crystal, space group, method, ΔHf [eV atom⁻¹]
CsNaHfO3, No. 63, r²SCAN, -2.74